First-principles data

ordered Mg0.25Cd0.75O [No. 47], point defect H_{i} / HSE06 hybrid DFT / (0/+) level relative to the valence band maximum 1.29 eV / donor ionization energy (0/+) 0.00 eV